Within WC, BiU2SbTe2 in P-4m2 (m/n superlattice, m = 1, n = 1) is found to have a calculated VBM–CBM gap of 0.00 eV.